Calculations on BaPdV$_2$O$_8$ (P$\bar{3}$) (temperature: 600 K) with r2SCAN yield a median mean free path (MFP) of heat-conducting phonons of 2.8 nm, a thermal-conductivity-weighted median phonon group velocity of 2.3 km/s and a median τ$_{ph}$ (heat carriers) of 1.5 ps.
With r2SCAN+U, we obtain for La$_2$CoMnO$_6$ (R$\bar{3}$) (temperature: 600 K) a median mean free path (MFP) of heat-conducting phonons of 1.0 nm, a thermal-conductivity-weighted median phonon group velocity of 2.3 km/s and a median τ$_{ph}$ (heat carriers) of 0.56 ps.
Calculations on Sr$_2$FePdO$_6$ (R$\bar{3}$) (temperature: 300 K) with r2SCAN+U (remark: These force constants put the top of the spectrum at 605 cm⁻¹, where frozen waves give 657, so the fit is doubtful) yield a median mean free path (MFP) of heat-conducting phonons of 1.6 nm, a thermal-conductivity-weighted median phonon group velocity of 2.2 km/s and a median τ$_{ph}$ (heat carriers) of 0.73 ps.
Calculations on Sr$_2$CrO$_3$Br (P4/nmm) (temperature: 600 K) with r2SCAN+U+rVV10 yield a median mean free path (MFP) of heat-conducting phonons of 15 nm, a thermal-conductivity-weighted median phonon group velocity of 2.7 km/s and a median τ$_{ph}$ (heat carriers) of 5.2 ps.
Calculations on Ca$_6$HfS$_8$ (Fm$\bar{3}$m) (temperature: 300 K) with r2SCAN yield a median mean free path (MFP) of heat-conducting phonons of 26 nm, a thermal-conductivity-weighted median phonon group velocity of 2.7 km/s and a median τ$_{ph}$ (heat carriers) of 11 ps.
Calculations on Ni$_4$Ta$_2$O$_9$ (P$\bar{3}$c1) (temperature: 600 K) with r2SCAN+U yield a median mean free path (MFP) of heat-conducting phonons of 35 nm, a thermal-conductivity-weighted median phonon group velocity of 3.1 km/s and a median τ$_{ph}$ (heat carriers) of 8.5 ps.
With r2SCAN+U, we obtain for MnSnTeO$_6$ (P$\bar{3}$1c) (temperature: 300 K) a median mean free path (MFP) of heat-conducting phonons of 44 nm, a thermal-conductivity-weighted median phonon group velocity of 3.0 km/s and a median τ$_{ph}$ (heat carriers) of 13 ps.
With r2SCAN+rVV10, we obtain for Ge2S5 (P-1) (at 300 K) a median mean free path (MFP) of heat-conducting phonons of 23 nm, a thermal-conductivity-weighted median phonon group velocity of 1.6 km/s and a median τ$_{ph}$ (heat carriers) of 13 ps.
With r2SCAN, we obtain for Zr$_3$Ni$_4$Bi$_2$Sb$_2$ (I$\bar{4}$2m) (temperature: 300 K) a median mean free path (MFP) of heat-conducting phonons of 84 nm, a thermal-conductivity-weighted median phonon group velocity of 2.4 km/s and a median τ$_{ph}$ (heat carriers) of 33 ps.
Calculations on FePO$_4$ (Cmcm) (temperature: 600 K) with r2SCAN+U yield a median mean free path (MFP) of heat-conducting phonons of 13 nm, a thermal-conductivity-weighted median phonon group velocity of 3.9 km/s and a median τ$_{ph}$ (heat carriers) of 2.9 ps.
Calculations on BaLa$_2$S$_4$ (I$\bar{4}$2d) (temperature: 300 K) with r2SCAN+rVV10 yield a median mean free path (MFP) of heat-conducting phonons of 30 nm, a thermal-conductivity-weighted median phonon group velocity of 2.3 km/s and a median τ$_{ph}$ (heat carriers) of 11 ps.
Calculations on NbV$_2$Al (Fm$\bar{3}$m) (temperature: 300 K) with r2SCAN yield a median mean free path (MFP) of heat-conducting phonons of 67 nm, a thermal-conductivity-weighted median phonon group velocity of 3.0 km/s and a median τ$_{ph}$ (heat carriers) of 22 ps.
With r2SCAN+U, we obtain for NiTiTeO6 (P-31c, trigonal) (at 600 K) a median mean free path (MFP) of heat-conducting phonons of 16 nm, a thermal-conductivity-weighted median phonon group velocity of 3.4 km/s and a median τ$_{ph}$ (heat carriers) of 3.8 ps.
Calculations on CaMg$_3$O$_4$ (Pmmm) (temperature: 600 K) with r2SCAN yield a median mean free path (MFP) of heat-conducting phonons of 12 nm, a thermal-conductivity-weighted median phonon group velocity of 5.2 km/s and a median τ$_{ph}$ (heat carriers) of 2.1 ps.
Calculations on BeP2 (P41212) (at 600 K) with r2SCAN yield a median mean free path (MFP) of heat-conducting phonons of 150 nm, a thermal-conductivity-weighted median phonon group velocity of 4.6 km/s and a median τ$_{ph}$ (heat carriers) of 30 ps.
Calculations on La$_2$(SeO$_3$)$_3$ (Pnma) (temperature: 300 K) with r2SCAN yield a median mean free path (MFP) of heat-conducting phonons of 10 nm, a thermal-conductivity-weighted median phonon group velocity of 2.0 km/s and a median τ$_{ph}$ (heat carriers) of 3.9 ps.
Calculations on Sr2OTe (P4/nmm) (at 600 K) with r2SCAN+rVV10 yield a median mean free path (MFP) of heat-conducting phonons of 7.5 nm, a thermal-conductivity-weighted median phonon group velocity of 1.9 km/s and a median τ$_{ph}$ (heat carriers) of 3.7 ps.
Calculations on CrZr$_3$S$_8$ (R$\bar{3}$m) (temperature: 300 K) with r2SCAN+rVV10 yield a median mean free path (MFP) of heat-conducting phonons of 64 nm, a thermal-conductivity-weighted median phonon group velocity of 3.0 km/s and a median τ$_{ph}$ (heat carriers) of 19 ps.
Calculations on AuCrSe$_4$ (P2/m) (temperature: 300 K) with r2SCAN yield a median mean free path (MFP) of heat-conducting phonons of 63 nm, a thermal-conductivity-weighted median phonon group velocity of 1.8 km/s and a median τ$_{ph}$ (heat carriers) of 34 ps.
Calculations on beta-Li$_2$BeSiO$_4$ (temperature: 600 K) with r2SCAN yield a median mean free path (MFP) of heat-conducting phonons of 31 nm, a thermal-conductivity-weighted median phonon group velocity of 4.9 km/s and a median τ$_{ph}$ (heat carriers) of 5.5 ps.
Calculations on GaAlSbAs (R3m) (temperature: 600 K) with r2SCAN+rVV10 yield a median mean free path (MFP) of heat-conducting phonons of 77 nm, a thermal-conductivity-weighted median phonon group velocity of 2.5 km/s and a median τ$_{ph}$ (heat carriers) of 32 ps.
With r2SCAN, we obtain for Y2Ru2O7 (Fd-3m) (at 300 K) a median mean free path (MFP) of heat-conducting phonons of 110 nm, a thermal-conductivity-weighted median phonon group velocity of 3.7 km/s and a median τ$_{ph}$ (heat carriers) of 24 ps.
With r2SCAN, we obtain for sodalite-type Sr$_4$Al$_6$O$_{12}$Se (temperature: 300 K) a median mean free path (MFP) of heat-conducting phonons of 2.6 nm, a thermal-conductivity-weighted median phonon group velocity of 2.6 km/s and a median τ$_{ph}$ (heat carriers) of 1.2 ps.
With r2SCAN, we obtain for Ba2IrNbO6 (Fm-3m, cubic) (at 300 K) a median mean free path (MFP) of heat-conducting phonons of 52 nm, a thermal-conductivity-weighted median phonon group velocity of 3.0 km/s and a median τ$_{ph}$ (heat carriers) of 13 ps.
With r2SCAN+U, we obtain for MgMnO$_2$ (R$\bar{3}$m) (temperature: 600 K) a median mean free path (MFP) of heat-conducting phonons of 8.8 nm, a thermal-conductivity-weighted median phonon group velocity of 4.2 km/s and a median τ$_{ph}$ (heat carriers) of 2.1 ps.
With r2SCAN, we obtain for ZnS (P3m1) (temperature: 600 K) a median mean free path (MFP) of heat-conducting phonons of 130 nm, a thermal-conductivity-weighted median phonon group velocity of 2.7 km/s and a median τ$_{ph}$ (heat carriers) of 52 ps.
Calculations on 2H delafossite AgCoO$_2$ (temperature: 600 K) with r2SCAN+U yield a median mean free path (MFP) of heat-conducting phonons of 38 nm, a thermal-conductivity-weighted median phonon group velocity of 4.6 km/s and a median τ$_{ph}$ (heat carriers) of 7.2 ps.
Calculations on orthorhombic Cr$_3$C$_2$ (temperature: 600 K) with r2SCAN yield a median mean free path (MFP) of heat-conducting phonons of 15 nm, a thermal-conductivity-weighted median phonon group velocity of 4.4 km/s and a median τ$_{ph}$ (heat carriers) of 3.0 ps.
With r2SCAN+rVV10, we obtain for ordered Mg$_{0.5}$Zn$_{0.5}$Te (P3m1) (temperature: 300 K) a median mean free path (MFP) of heat-conducting phonons of 87 nm, a thermal-conductivity-weighted median phonon group velocity of 1.8 km/s and a median τ$_{ph}$ (heat carriers) of 50 ps.
Calculations on Gd$_2$GeCl$_2$ (P$\bar{3}$m1) (temperature: 600 K) with r2SCAN+rVV10 yield a median mean free path (MFP) of heat-conducting phonons of 17 nm, a thermal-conductivity-weighted median phonon group velocity of 2.0 km/s and a median τ$_{ph}$ (heat carriers) of 8.0 ps.
Calculations on Ba$_2$AgSb (Fm$\bar{3}$m) (temperature: 300 K) with r2SCAN+rVV10 yield a median mean free path (MFP) of heat-conducting phonons of 6.4 nm, a thermal-conductivity-weighted median phonon group velocity of 1.3 km/s and a median τ$_{ph}$ (heat carriers) of 4.5 ps.
With r2SCAN, we obtain for ScGaS$_3$ (Pnma) (temperature: 300 K) a median mean free path (MFP) of heat-conducting phonons of 96 nm, a thermal-conductivity-weighted median phonon group velocity of 2.5 km/s and a median τ$_{ph}$ (heat carriers) of 37 ps.